{"formula": "TiNb3CN3", "sg": "Pm-3m", "xc": "PBEsol+DMFT", "electronic heat capacity coefficient γ [mJ/(mol K²)]": 9.520}
{"formula": "Ti3Pd2PtIn3", "sg": "P-62m", "case": "+2.4% uniaxial deformation along [0001]", "xc": "PBEsol+DMFT", "electronic heat capacity coefficient γ [mJ/(mol K²)]": 27.936}
{"formula": "MoCo4Pt", "sg": "F-43m", "xc": "PBEsol+DMFT", "electronic heat capacity coefficient γ [mJ/(mol K²)]": 61.56}
{"formula": "Sc3FeIn3Ge2", "sg": "P-62m", "xc": "PBEsol+DMFT", "electronic heat capacity coefficient γ [mJ/(mol K²)]": 8.424}
{"formula": "AgNiS2", "sg": "P63/mmc", "case": "+1.5% biaxial strain in the (0001) plane", "xc": "PBEsol+DMFT", "electronic heat capacity coefficient γ [mJ/(mol K²)]": 9.032}
{"formula": "iron monoboride (FeB)", "sg": "I4_1/amd", "xc": "PBEsol+DMFT", "electronic heat capacity coefficient γ [mJ/(mol K²)]": 19.786, "observed": "FeB (Pnma): Sommerfeld coefficient = 10.33 mJ/(mol K²)"}
{"formula": "Sc3TiN4", "sg": "Cmmm", "xc": "PBEsol+DMFT", "electronic heat capacity coefficient γ [mJ/(mol K²)]": 3.400}
{"formula": "CdNbAu2", "sg": "P4/mmm", "xc": "PBEsol+DMFT", "electronic heat capacity coefficient γ [mJ/(mol K²)]": 6.720}